DFT results

Formula; Space group; Case; Theory; Remark; Result
TiSnS3; Pnma; (001) surface, ending in S over Sn; r2SCAN+rVV10; -; mean in-plane tensile surface stress 0.2 N/m
TiCuAl2; P4/mmm; -; DFT (r2SCAN); -; ρλ product along the least favorable axis 15.6 ×10⁻¹⁶ Ω m²
In2Te2Se; Cc; electrons; HSE06 with spin–orbit coupling; -; "peak τ-scaled power factor σS²/τ at room temperature 9.9 ×10¹⁰ W/(m K² s); peak τ-scaled power factor σS²/τ at 600 K 33 ×10¹⁰ W/(m K² s); peak τ-scaled power factor σS²/τ at 900 K 56 ×10¹⁰ W/(m K² s)"
Sc2NiSi3; Fmmm; -; DFT (r2SCAN); -; "Re εr at 633 nm wavelength 3.0; imaginary part of the dielectric function at 633 nm 20"
C4H8CuN2O4; P21/c; -; hybrid DFT (HSE06); -; magnitude of the largest Cu magnetic moment within atomic spheres 0.73 μ_B
hexagonal thulium manganite; P63cm; -; hybrid DFT (HSE06); 4f levels left out; calculated band gap 2.66 eV
Cr2V2O7; P-1; transition: Curie; HSE06 fit to orders; -; Curie-Weiss temperature from HSE06 energy mapping 23 K
L21 Pd2MnAl; -; -; DFT (r2SCAN); without LO-TO splitting; highest Γ-point phonon frequency 254 cm-1
intermetallic La3CoAg; Pnma; -; DFT (r2SCAN); -; net magnetization 0.00 Bohr magnetons per atom
BaTb2S4 (barium terbium sulfide); Pnma; -; r2SCAN+rVV10; -; "Pugh's ratio B/G 1.86; longitudinal acoustic velocity 4.55 km s⁻¹; transverse acoustic velocity 2.54 km s⁻¹; mean sound speed 2.83 km s⁻¹; Debye temperature θD 286 K; κL,min 0.62 W/(m·K)"
intermetallic Sc3Ag2Al; P4/mmm; -; DFT (r2SCAN); -; ρλ product along the least favorable axis 25.5 ×10⁻¹⁶ Ω m²
a-SiAlOxNy (Si:Al = 74:26, O:N = 63:37); -; -; r2SCAN+rVV10; "a learned potential made the glass; this method failed its lab check; its conductivities tend to be low"; "Allen–Feldman κ at 100 K 0.468 W/(m·K); Allen–Feldman κ at 150 K 0.726 W/(m·K); Allen–Feldman κ at 200 K 0.920 W/(m·K); Allen–Feldman κ at 250 K 1.06 W/(m·K); Allen–Feldman κ at 400 K 1.32 W/(m·K); Allen–Feldman κ at 500 K 1.41 W/(m·K)"
intermetallic V2CrFe; P4/mmm; -; r2SCAN with spin–orbit coupling; -; "E_MCA -0.010 meV per magnetic atom; spin magnetization 0.12 T"
a-Ge0.07Sb0.12Se0.81; -; -; r2SCAN+rVV10; a learned potential made the glass; "specific heat capacity in the harmonic approximation at 100 K 0.217 kJ/(kg K); specific heat capacity in the harmonic approximation at 150 K 0.253 kJ/(kg K); specific heat capacity in the harmonic approximation at 200 K 0.270 kJ/(kg K); specific heat capacity in the harmonic approximation at 250 K 0.279 kJ/(kg K); specific heat capacity in the harmonic approximation at room temperature 0.285 kJ/(kg K); specific heat capacity in the harmonic approximation at 400 K 0.290 kJ/(kg K)"
AgMgIrF6; P-31c; -; DFT (r2SCAN); -; "shear modulus 16.0 GPa; E-modulus 43.7 GPa; transverse contraction ratio 0.37; D_calc 5.73 g/cm^3; bulk modulus 50.7 GPa; elastic anisotropy index Aᵁ 0.73"
Y4Ge5Si2; P2/m; -; DFT (r2SCAN); -; "Re εr at 633 nm wavelength -5.4; imaginary part of the dielectric function at 633 nm 24"
Sc2TiCo5B2; P4/mbm; -; DFT (r2SCAN); metallic, and in good metals electrons carry most of the heat; "Pugh's ratio B/G 1.45; longitudinal acoustic velocity 7.19 km s⁻¹; transverse acoustic velocity 4.31 km s⁻¹; mean sound speed 4.77 km s⁻¹; Debye temperature θD 631 K; κL,min 1.7 W/(m·K)"
SrBi6O4(PO4)4; P-1; point defect V_{Bi}, site 2i at 0.33 0.13 0.51; r2SCAN with HSE06 band edges; further charges may be stable; "(1+/2+) level relative to the valence band maximum 0.57 eV; (1+/2+) level's depth below the conduction band minimum 4.37 eV; (3-/1+) level relative to the valence band maximum 1.40 eV; (3-/1+) level's depth below the conduction band minimum 3.53 eV"
Ca6GaN5; P63/mcm; (0001) surface, ending in half a plane of Ca over GaN3, from the bulk band edges; hybrid DFT (HSE06); The ionisation energy lies outside the usual range, so it may be wrong; surface electron affinity (EA) 0.36 eV
wurtzite beryllium selenide; P63mc; point defect N_{Se}; hybrid DFT (HSE06); -; "(1-/0) level relative to the valence band maximum 0.19 eV; (1-/0) level's depth below the conduction band minimum 3.93 eV"
a-Be0.9Ta0.1O1.15/4H-SiC; -; -; r2SCAN with hybrid band edges; a learned potential made the glass; VBO (semiconductor relative to the insulator) 2.656 eV
ordered ZnS0.8Se0.2; I-4; -; DFT-PBEsol; -; electron band mass 0.15 mₑ
Hf2ZrSn2S10; Cm; sheet, 1 layer; SevenNet-0+D3(BJ) (machine-learned potential); -; cleaving energy 0.36 J/m²
K2Cu2Ni3AlO12; C2/m; -; DFT (r2SCAN); the magnetic order is undecided; net magnetization 0.15 Bohr magnetons per atom